Within r²SCAN, Cu2ZrTeSe2 (C2/m) is found to have a volume of 23.5 Å³/atom. Ba4TiSb4 (P42/nmc) was studied in r²SCAN+rVV10, where its electron mass (in the ab plane) equals 0.97 m_e and its electron mass (along c) equals 1.1 m_e. MgAg12Al3 (P4/mmm) was studied in r²SCAN, where its interband ε2 (3 eV) equals 8.0 and its interband ε2 (5 eV) equals 3.9. Within r²SCAN+SOC, holes in elpasolite Rb2NaYF6 (remark: The holes are so heavy that they may hop rather than move in bands, which the calculation assumes) is found to have a Seebeck coefficient at 900 K (doping 1e+18 per cm³) of 910 μV/K, a Seebeck coefficient at 900 K (doping 1e+19 per cm³) of 712 μV/K, a Seebeck coefficient at 900 K (doping 1e+20 per cm³) of 514 μV/K and a Seebeck coefficient at 900 K (doping 1e+21 per cm³) of 315 μV/K. Within r²SCAN+rVV10, Rb3Sr2USe6 (C2/m) is found to have a nearest neighbours (U–Se) of 2.79 Å, a nearest neighbours (Sr–Se) of 3.10 Å and a nearest neighbours (Rb–Se) of 3.37 Å. Within r²SCAN, WNi4Al (F-43m) is found to have a density of states within about 0.2 eV of the Fermi level of 0.770 states/eV per atom and a spin polarisation near the Fermi level of 36.73 %. rhombohedral LaGaO3 (R-3c) (+5.4% shear strain between [0001] and [1-100]) was studied in r²SCAN, where its calculated smallest direct gap equals 4.440 eV. As measured, unstrained LaGaO3 (orthorhombic perovskite, Pnma) has a band gap of 4.4 eV. Within r²SCAN+rVV10, C15H8BrCl2FO (Pc) is found to have an electrons per atom (filled shells, Br 4p) of 5.0, a band centre from the valence band top (filled shells, Br 4p) of -2.11 eV, an electrons per atom (filled shells, Cl 3p) of 5.0, a band centre from the valence band top (filled shells, Cl 3p) of -3.34 eV, an electrons per atom (filled shells, F 2p) of 5.2 and a band centre from the valence band top (filled shells, F 2p) of -6.15 eV. Within r²SCAN, the (100) surface plane of olivine-type Mg2GeS4 (terminated by Mg over 2 S, from the bulk band edges) is found to have a surface ionization energy of 7.21 eV. Within r²SCAN, the Cr3Ge/Cd2SeTe(001) contact is found to have an interface energy of 1.21 J/m². Within r²SCAN+U, CrVO3 (R3c) (at 300 K) is found to have a lattice thermal conductivity within one 100 nm grain (a) of 16 W/(m K), a lattice thermal conductivity within one 100 nm grain (b) of 16 W/(m K) and a lattice thermal conductivity within one 100 nm grain (c) of 17 W/(m K). Within r²SCAN+rVV10, AgPbICl2 (P21/m) is found to have an electron mass (along b) of 0.42 m_e, an electron mass (at 9° from [10−1]) of 0.57 m_e and an electron mass (along [101]) of 1.4 m_e. Within r²SCAN+U, CoB2O4 (C2/c) (at 600 K) is found to have a median speed (heat carriers along the worst direction) of 3.3 km/s and a median lifetime (heat carriers along the worst direction) of 3.9 ps. Within r²SCAN+SOC, electrons in potassium trivanadate (KV3O8) (P21/m) is found to have a Seebeck coefficient at 600 K (doping 1e+18 per cm³) of -712 μV/K, a Seebeck coefficient at 600 K (doping 1e+19 per cm³) of -514 μV/K, a Seebeck coefficient at 600 K (doping 1e+20 per cm³) of -315 μV/K and a Seebeck coefficient at 600 K (doping 1e+21 per cm³) of -118 μV/K. Within r²SCAN+U shifted to the HSE06 gap, olivine lithium cobalt phosphate is found to have an onset of direct absorption at 1 per μm of 5.16 eV, a calculated onset above band gap of 0.60 eV, an onset of direct absorption at 10 per μm of 6.49 eV, a direct absorption at 589 nm of 0.00 per μm and an efficiency of an ideal solar cell 0.5 μm thick by direct absorption of 0.0 %. Within r²SCAN+U, Cr2(PO4)I (P21/c) (remark: without LO-TO splitting) is found to have a highest zone-center phonon frequency of 1268 cm-1.